Simulation summary

PBEsol+DMFT run on Pd3Pt3Ge8 [P2/m], P2/m order with 0% unlike pairs finished: Sommerfeld constant = 11.56 mJ/(mol K²)
PBEsol+DMFT run on Nb2TaVSi4Sb4 [I4mm] finished: Sommerfeld constant = 6.42 mJ/(mol K²)
PBEsol, harmonic run on MnCoB3 [Cmcm] finished: ratio of upper to lower edge frequency of the lowest phonon band gap (PBEsol, 1 if no gap) = 1.29, E_ZPE from PBEsol phonons = 85.4 meV per atom, vibrational entropy at 298 K (PBEsol) = 72.0 J/(mol K), PBEsol harmonic phonon heat capacity per unit volume at 298 K = 3.714 MJ/(m³·K)
r2SCAN meta-GGA run on SrZn2O3 [Immm] finished: molar heat capacity at constant volume at 50 K = 24.6 J/(mol K), molar heat capacity at constant volume at 100 K = 65.4 J/(mol K), molar heat capacity at constant volume at 200 K = 109.2 J/(mol K), molar heat capacity at constant volume at 298 K = 127.8 J/(mol K), molar heat capacity at constant volume at 600 K = 143.4 J/(mol K), molar heat capacity at constant volume at 1000 K = 147.0 J/(mol K)
r2SCAN meta-GGA run on Zr2Co2Au [P4/mbm] finished: energy above hull (E_hull) = 26 meV per atom, cohesion energy = 5.23 eV per atom, density of states at the Fermi level = 0.62 per eV per atom, bare Sommerfeld coefficient = 7.30 mJ/(mol K²), mass per unit volume = 10.05 g/cc, formation enthalpy with spin-orbit coupling = -0.392 eV per atom
r2SCAN+rVV10 run on GaBr2 (gallium dibromide) [Pnna] finished: isochoric heat capacity (50 K) = 1.76 k_B per atom, isochoric heat capacity (100 K) = 2.39 k_B per atom, isochoric heat capacity (200 K) = 2.79 k_B per atom, isochoric heat capacity (298 K) = 2.90 k_B per atom, isochoric heat capacity (600 K) = 2.97 k_B per atom, isochoric heat capacity (1000 K) = 2.99 k_B per atom
r2SCAN meta-GGA run on Y3Sc4Ir4 [Immm] finished: energy above hull (E_hull) = 77 meV per atom, cohesion energy = 6.00 eV per atom, density of states at the Fermi level = 0.56 per eV per atom, bare Sommerfeld coefficient = 14.6 mJ/(mol K²), mass per unit volume = 8.58 g/cc, formation enthalpy with spin-orbit coupling = -0.806 eV per atom
r2SCAN meta-GGA run on Mg3P2 (magnesium phosphide) [P4_2/nmc] finished: molar heat capacity at constant volume at 50 K = 16.0 J/(mol K), molar heat capacity at constant volume at 100 K = 53.5 J/(mol K), molar heat capacity at constant volume at 200 K = 95.5 J/(mol K), molar heat capacity at constant volume at 298 K = 110.0 J/(mol K), molar heat capacity at constant volume at 600 K = 120.5 J/(mol K), molar heat capacity at constant volume at 1000 K = 123.5 J/(mol K)
PBEsol+DMFT run on ScPdSi(001) [Pnma], 3.7 Å film finished: Sommerfeld constant = 7.236 mJ/(mol K²)
PBEsol+DMFT run on Ti2CoZn [P4/mmm] finished: Sommerfeld constant = 11.352 mJ/(mol K²)
r2SCAN meta-GGA run on Ag2GaS3 [Cc] finished: energy above hull (E_hull) = 76 meV per atom, cohesion energy = 3.29 eV per atom, density of states at the Fermi level = 0.62 per eV per atom, bare Sommerfeld coefficient = 8.76 mJ/(mol K²), mass per unit volume = 4.81 g/cc
r2SCAN+rVV10 run on Rb2CoMnSe4 [Fddd] finished: energy above hull (E_hull) = 35 meV per atom, cohesion energy = 3.52 eV per atom, density of states at the Fermi level = 0.28 per eV per atom, bare Sommerfeld coefficient = 5.28 mJ/(mol K²), mass per unit volume = 4.37 g/cc
r2SCAN+rVV10 run on Hg3Tl4S2 [C2/m] finished: energy above hull (E_hull) = 74 meV per atom, cohesion energy = 2.18 eV per atom, density of states at the Fermi level = 0.11 per eV per atom, bare Sommerfeld coefficient = 2.34 mJ/(mol K²), mass per unit volume = 9.64 g/cc, formation enthalpy with spin-orbit coupling = -0.148 eV per atom
r2SCAN meta-GGA run on Ba2AlTaO6 (barium aluminum tantalate) [Fm-3m] finished: molar heat capacity at constant volume at 50 K = 29 J/(mol K), molar heat capacity at constant volume at 100 K = 81 J/(mol K), molar heat capacity at constant volume at 200 K = 159 J/(mol K), molar heat capacity at constant volume at 298 K = 197 J/(mol K), molar heat capacity at constant volume at 600 K = 234 J/(mol K), molar heat capacity at constant volume at 1000 K = 243 J/(mol K)
r2SCAN meta-GGA run on La2RhIn8 [P4/mmm] finished: energy above hull (E_hull) = 1 meV per atom, cohesion energy = 3.54 eV per atom, density of states at the Fermi level = 0.39 per eV per atom, bare Sommerfeld coefficient = 10.0 mJ/(mol K²), mass per unit volume = 7.78 g/cc
PBEsol+DMFT run on Hf8Ni4As3P [Cm], +0.75% biaxial strain in the (001) plane finished: Sommerfeld constant = 28.03 mJ/(mol K²)
r2SCAN meta-GGA run on MgIr2 [P63/mmc] finished: energy above hull (E_hull) = 16 meV per atom, cohesion energy = 5.64 eV per atom, density of states at the Fermi level = 0.73 per eV per atom, bare Sommerfeld coefficient = 5.13 mJ/(mol K²), mass per unit volume = 14 g/cc, formation enthalpy with spin-orbit coupling = -0.328 eV per atom
r2SCAN meta-GGA run on HfZn2Al3 [Cmmm] finished: energy above hull (E_hull) = 64 meV per atom, cohesion energy = 3.57 eV per atom, density of states at the Fermi level = 0.25 per eV per atom, bare Sommerfeld coefficient = 3.48 mJ/(mol K²), mass per unit volume = 6.74 g/cc, formation enthalpy with spin-orbit coupling = -0.228 eV per atom
r2SCAN meta-GGA run on BaSr2Ni [Pnna] finished: energy above hull (E_hull) = 79 meV per atom, cohesion energy = 2.52 eV per atom, density of states at the Fermi level = 0.44 per eV per atom, bare Sommerfeld coefficient = 4.12 mJ/(mol K²), mass per unit volume = 3.49 g/cc
r2SCAN meta-GGA run on CsCd(CO3)2 [C2/c] finished: energy above hull (E_hull) = 89 meV per atom, cohesion energy = 4.86 eV per atom, density of states at the Fermi level = 0.45 per eV per atom, bare Sommerfeld coefficient = 10.5 mJ/(mol K²), mass per unit volume = 3.96 g/cc
r2SCAN+U run on inverse spinel cobalt gallate (CoGa2O4) [Imma] finished: molar heat capacity at constant volume at 50 K = 12.6 J/(mol K), molar heat capacity at constant volume at 100 K = 45.5 J/(mol K), molar heat capacity at constant volume at 200 K = 101.5 J/(mol K), molar heat capacity at constant volume at 298 K = 131.6 J/(mol K), molar heat capacity at constant volume at 600 K = 161.7 J/(mol K), molar heat capacity at constant volume at 1000 K = 169.4 J/(mol K)
r2SCAN meta-GGA run on Hf3Ge2 [P4/mbm] finished: specific heat capacity at 300 K = 0.180 kJ/(kg K), electronic specific heat Cel = 2.0 J/(mol K)
r2SCAN meta-GGA run on solid Ni5Sb2 finished: reaction volume change ΔV/V0 (elements → compound) = -19.6 %, enthalpy of formation = -84.7 kJ/mol, decomposition energy (compound minus competing phases) = 13.3 kJ/mol
r2SCAN meta-GGA run on Au3Al [Pmmn] finished: energy above hull (E_hull) = 42 meV per atom, cohesion energy = 3.68 eV per atom, density of states at the Fermi level = 0.28 per eV per atom, bare Sommerfeld coefficient = 2.64 mJ/(mol K²), mass per unit volume = 15.29 g/cc, formation enthalpy with spin-orbit coupling = -0.228 eV per atom
r2SCAN meta-GGA run on MgZn11Al [C2/m] finished: energy above hull (E_hull) = 50 meV per atom, cohesion energy = 1.65 eV per atom, density of states at the Fermi level = 0.25 per eV per atom, bare Sommerfeld coefficient = 7.8 mJ/(mol K²), mass per unit volume = 6.48 g/cc
PBEsol+DMFT run on Ta5Rh [Cmmm] finished: Sommerfeld constant = 10.878 mJ/(mol K²)
r2SCAN meta-GGA run on half-Heusler TiCoAs [F-43m] finished: softest optical mode frequency at q = 0 (negative if unstable) = 255.1 1/cm, isotropically averaged linear thermal expansion coefficient (TEC) at 300 K = 7.507 ppm/°C, Gruneisen gamma at 300 K = 1.561, heat capacity at constant pressure (300 K) = 67.62 J/(mol K), S(298.15 K) = 72.84 J/(mol K)
r2SCAN meta-GGA run on Sr2AuGa3 [Pmm2] finished: energy above hull (E_hull) = 18 meV per atom, cohesion energy = 3.23 eV per atom, density of states at the Fermi level = 0.29 per eV per atom, bare Sommerfeld coefficient = 4.08 mJ/(mol K²), mass per unit volume = 6.28 g/cc, formation enthalpy with spin-orbit coupling = -0.654 eV per atom
PBEsol+DMFT run on Mo2W7 [P-3m1] finished: Sommerfeld constant = 10.512 mJ/(mol K²)
r2SCAN meta-GGA run on Mg(OH)F (magnesium hydroxyfluoride) [Pnma] finished: vibrational entropy S_vib at T = 50 K = 1.6 J/(mol K), vibrational entropy S_vib at T = 100 K = 9.2 J/(mol K), vibrational entropy S_vib at T = 200 K = 33.6 J/(mol K), vibrational entropy S_vib at T = 298 K = 57.2 J/(mol K), vibrational entropy S_vib at T = 600 K = 110.4 J/(mol K), vibrational entropy S_vib at T = 1000 K = 154.8 J/(mol K)
r2SCAN meta-GGA run on Mg2Zr3Rh3 [P6_3/mcm] finished: energy above hull (E_hull) = 11 meV per atom, cohesion energy = 5.25 eV per atom, density of states at the Fermi level = 0.75 per eV per atom, bare Sommerfeld coefficient = 14.16 mJ/(mol K²), mass per unit volume = 7.24 g/cc
PBEsol+DMFT run on VW2CN2(11-20) [P-6m2], 5.7 Å film finished: Sommerfeld constant = 9.384 mJ/(mol K²)